We ran r2SCAN meta-GGA on NiPtBi (space group P-3m1) and found that its mean local plus induced spin moment per Ni atom is 0.36 μB.
We ran r2SCAN meta-GGA on A-site-ordered perovskite CaCu3Fe4O12 (space group Im-3) and found that its mean local plus induced spin moment per Fe atom is 4.32 μB.
When Cr2RhC (space group R-3m) is calculated with r2SCAN meta-GGA, the mean local plus induced spin moment per Cr atom is 1.86 μB.
We ran r2SCAN+U on dioptase (CuSiO3·H2O) and found that its mean local plus induced spin moment per Cu atom is 1 μB.
When CaMnPH (space group P4/nmm) is calculated with r2SCAN meta-GGA, the mean local plus induced spin moment per Mn atom is 4.15 μB.
When Li3MnFe2(BO3)3 (space group P1) is calculated with r2SCAN+U, the mean local plus induced spin moment per Mn atom is 5 μB.
When C14H32B2MnO18 (space group P-1) is calculated with r2SCAN+rVV10, the mean local plus induced spin moment per Mn atom is 5 μB.
When NaFeZr2F11 (space group C2/m) is calculated with r2SCAN+U, the mean local plus induced spin moment per Fe atom is 4 μB.
We ran r2SCAN meta-GGA on ZrFeP (space group Pnma) and found that its mean local plus induced spin moment per Fe atom is 2.07 μB.
We ran r2SCAN+rVV10 on (NH4)2ReCl6 (space group Fm-3m) and found that its mean local plus induced spin moment per Re atom is 3 μB.
When Na3Cd2IrO6 (space group C2/m) is calculated with r2SCAN meta-GGA, the mean local plus induced spin moment per Ir atom is 1.96 μB.
We ran r2SCAN meta-GGA on YScMg2 (space group P4/mmm) and found that its mean local plus induced spin moment per Sc atom is 0.24 μB.
We ran r2SCAN meta-GGA on LiY2IrO6 (space group P2_1/c) and found that its mean local plus induced spin moment per Ir atom is 2 μB.
We ran r2SCAN+U on SrInMoF6 (space group P-31c) and found that its mean local plus induced spin moment per Mo atom is 3 μB.
We ran r2SCAN meta-GGA on BaAuF4 (space group I4/mcm) and found that its mean local plus induced spin moment per Au atom is 1 μB.
When GdICl2 (space group C2/m) is calculated with r2SCAN+rVV10, the mean local plus induced spin moment per Gd atom is 7 μB.